Crystal  Symmetry  System  lab value  Functional  Remark  Result
CaY15O24  C2  -  -  r2SCAN meta-GGA  -  bulk modulus under hydrostatic loading 143 GPa
SiO2  R-3c  -  SiO2 (amorphous, fused silica): bulk modulus 37 GPa (approximate value)  r2SCAN meta-GGA  -  bulk modulus K 130 GPa
MgInAlSe₄  I4̄, tetragonal  at 600 K  -  r2SCAN+rVV10  -  lattice contribution to the thermal conductivity along a within one grain of size 100 nm 1.5 W/(m·K); b-axis lattice thermal conductivity of a single 100 nm grain 1.5 W/(m·K); lattice contribution to the thermal conductivity along c within one grain of size 100 nm 2.1 W/(m·K)
Rb₂NaInBr₆  I4/m, tetragonal  -  -  r2SCAN+rVV10  -  hull distance 6 meV/atom; cohesive energy Ec 3.02 eV per atom; density 4.04 g/cm³
CoB  P6̄m2, hexagonal  on the lattice of RuB  -  PBEsol+DMFT  -  largest persistent d-electron local moment in the paramagnet 0.329 μB; instantaneous d-shell moment (maximum over sites) 1.487 μB; mass enhancement factor 1.601
Mn2SnS6  C2/m  -  -  r2SCAN+rVV10  -  slope of Eg versus pressure -150 meV/GPa; calculated band-gap deformation potential dE_g/d ln V 4.01 eV; calculated dE_g^dir/d ln V 4.82 eV; d ln μ/d ln V of the magnetic moment μ 0.25; bulk modulus under hydrostatic loading 26.8 GPa
CdInPS(112̄0)  R3m, rhombohedral  6.2 Å film  -  TASK  -  surface electron affinity 3.37 eV
FeIr(BO₃)₂  R3̄, rhombohedral  -  -  r2SCAN+U  -  modulus of elasticity in shear 102 GPa; Young's modulus 265 GPa
ordered MgTe₀.₂Se₀.₈  I4̄m2, tetragonal  -  -  r2SCAN meta-GGA  -  powder SHG coefficient 3.73 pm/V; max. d_SHG (all polarizations parallel) 5.10 pm/V; Miller's delta 0.093 pm/V
monolayer Sb2Te3 on TaSe2  -  -  -  r2SCAN+rVV10  -  ideal work of separation (unrelaxed) 0.296 J m⁻²; interlayer distance 3.387 Å; work function Φ of the contact 5.616 eV; vacuum level (VL) shift due to the added sheet -0.622 eV
Heusler Co₂TiGe  -  -  -  r2SCAN meta-GGA  -  magnetic moment at the Co site 1.20 μB; magnetic moment at the Ti site -0.18 μB; magnetic moment at the Ge site 0.03 μB
Pd3Si0.25P0.75  Pnma  random alloy  -  r2SCAN meta-GGA  -  mean atomic volume 14.6 A^3/atom
Fe₃Al₂Si₃  P1̄, triclinic  57Fe Mössbauer spectroscopy  -  r2SCAN meta-GGA  -  mean isomer shift δ (vs. α-Fe) 0.17 mm/s
Nb₂C  Pnnm, orthorhombic  -  -  r2SCAN meta-GGA  -  CIE L* 77; colour parameter a* -2; colour coordinate b* 2; C* 3
PrSF(001) grown on BAs(110)  -  -  -  r2SCAN+rVV10  -  work of separation W_sep 0.454 J m⁻²; shortest nearest-neighbor distance across the interface 1.95 Å; interfacial dipole -0.728 eV
Sr₃SSe₂  P3̄m1, trigonal  +0.5% uniaxial strain along [1-100]  -  PET-MAD-S 1.6 (machine-learned potential)  -  mean atomic volume 29.8 A^3/atom
Pd₅AuAs  P4/mmm, tetragonal  -  -  r2SCAN meta-GGA  -  absorptive part ε2 of the interband dielectric function averaged from 800 to 2500 nm 48
Ba₂HfS₄  I4/mmm, tetragonal  neutral vacancy on the Hf sublattice (V_Hf), Hf-rich  -  r2SCAN+rVV10  -  defect formation energy 8.06 eV
CdSiP2  I-42d  -1.6% uniaxial strain along [110]  -  PET-OMat-S (machine-learned potential)  -  mean atomic volume 21.5 A^3/atom
ScPt₃(100) grown on rhombohedral Al₂O₃(0001), coincidence cell 2  -  -  -  r2SCAN+rVV10  this method failed a lab check: work of separation  work of separation W_sep 2.33 J m⁻²
monolayer SnSe₂ stacked on monolayer HfNBr  -  -  -  HSE06 with r2SCAN's spin-orbit shift  -  calculated bandgap of HfNBr 2.972 eV; calculated bandgap of SnSe₂ 1.452 eV
CsTi₃F₉  C2/m, monoclinic  -  -  HSE06 hybrid DFT  -  calculated band-gap energy 0.00 eV
Ac₃Ta₂N₅S₂  I4/mmm, tetragonal  -  -  r2SCAN meta-GGA  -  hull distance 0.0 meV/atom; cohesive energy Ec 6.57 eV per atom; density 9.49 g/cm³; E_form (SOC) -1.866 eV per atom
La₂RhSn₆  Amm2, orthorhombic  -  -  r2SCAN meta-GGA  -  DOS at the Fermi level 0.44 per eV per atom